Computed values

Formula & Symmetry & Method & Remark & Result \\
\hline
CsSnBrI2 perovskite & P4/mmm & PET-OMAD-S (machine-learned potential) & - & volume of the conventional unit cell 215.9 Å³; number of formula units Z 1 \\
Nb2Ta4N3 & C2/m & MACE-MPA-0 (machine-learned potential) & - & volume of the conventional unit cell (Z = 2) 245.9 Å³; volume per atom 13.66 Å³ \\
AlTi4MgC2 & P-6m2 & SOGGA & - & volume of the conventional unit cell 114.4 Å³; number of atoms in the cell 8; volume per atom 14.30 Å³ \\
Zr2Fe3Ge & P63/mmc & r2SCAN & - & volume of the conventional unit cell (Z = 2) 181.1 Å³ \\
Ba2SeTe & R-3m & r2SCAN & - & volume of the conventional unit cell (hexagonal axes) 482.8 Å³; number of formula units Z 3 \\
YMg6Sr & P4/mmm & PET-MAD-S 1.6 (machine-learned potential) & - & volume of the conventional unit cell (8 atoms) 221.2 Å³ \\
HfAg2O3 & P6322 & r2SCAN & - & volume of the conventional unit cell 359.3 Å³; number of atoms in the cell 24 \\
RuCoAl2 & Fm-3m & PBE & - & volume of the conventional unit cell (Z = 4) 202.2 Å³ \\
Au5In & P-62m & HSE06 & - & volume of the conventional unit cell 108.4 Å³; number of atoms in the cell 6 \\
PtNbTiSi3 & Amm2 & PBEsol & - & volume of the conventional unit cell 184.5 Å³; number of atoms in the cell 12 \\
SiO2 & C2/m & r2SCAN & - & volume of the conventional unit cell 146.9 Å³; number of formula units Z 6 \\
B2 CuSc & - & vdW-DF-cx & - & volume of the conventional unit cell (2 atoms) 33.28 Å³ \\
ZnSbSe2S & P-1 & MACE-MPA-0+D3(BJ) (machine-learned potential) & - & volume of the conventional unit cell (Z = 2) 242.8 Å³; volume per atom 24.28 Å³ \\
rhombohedral double perovskite TaBiBa2O6 & - & r2SCAN & - & volume of the conventional unit cell (hexagonal axes) 473.3 Å³; number of formula units Z 3 \\
NbTaC2 & Fd-3m & r2SCAN & - & volume of the conventional unit cell 716.0 Å³; number of formula units Z 16 \\
Hf2AlNaO6 & P4/mmm & PBEsol & - & volume of the conventional unit cell 128.6 Å³; number of atoms in the cell 10; volume per atom 12.86 Å³ \\
alpha-Al2O3 & R-3c & r²SCANh & - & volume of the conventional unit cell (hexagonal axes, 30 atoms) 252.6 Å³ \\
LuNi4Cd & F-43m & r2SCAN & - & volume of the conventional unit cell 328.8 Å³; number of atoms in the cell 24 \\
As4Te2S & R-3m & vdW-DF3-opt2 & - & volume of the conventional unit cell (hexagonal axes, 21 atoms) 511.2 Å³ \\
Pd4Mo4WV7 & I4mm & PET-MAD-S 1.6 (machine-learned potential) & - & volume of the conventional unit cell (32 atoms) 464.6 Å³ \\
Sn2Ba2NaK3O8 & P1 & MACE-MPA-0 (machine-learned potential) & - & volume of the conventional unit cell 286.2 Å³; number of formula units Z 1; volume per atom 17.89 Å³ \\
Bi2O2Se & I4/mmm & SevenNet-0 (machine-learned potential) & - & volume of the conventional unit cell (Z = 2) 190.8 Å³ \\
PbSc & Cmcm & r2SCAN & - & volume of the conventional unit cell 201.3 Å³; number of formula units Z 4 \\
Rb3CO3F & R-3c & r2SCAN & - & volume of the conventional unit cell (hexagonal axes) 898.6 Å³; number of formula units Z 6 \\
Pb2Nb2O15Se4 & C2/c & r²SCAN+rVV10 & - & volume of the conventional unit cell (Z = 4) 1412 Å³ \\
Y2GeSiO7 & Cm & PBEsol & - & volume of the conventional unit cell 296.4 Å³; number of formula units Z 2 \\
Rb2TeCl4I2 & I4/m & HSE06 & - & volume of the conventional unit cell (Z = 2) 686.9 Å³; volume per atom 38.16 Å³ \\
SnZrSr2O6 & Pmm2 & rigid-ion Morse (force field) & doubtful & volume of the conventional unit cell (Z = 1) 139.5 Å³ \\
SbAsCl3F5 & P21/m & r²SCAN+D4 & - & volume of the conventional unit cell (Z = 2) 403.2 Å³ \\
SnAlMo4 & I422 & r²SCAN+SOC & - & volume of the conventional unit cell (Z = 2) 203.0 Å³ \\
NaCl-type LaS & - & LDA & - & volume of the conventional unit cell 192.3 Å³; number of atoms in the cell 8 \\
CaSn & Cmcm & PBEsol & - & volume of the conventional unit cell (Z = 4) 234.7 Å³ \\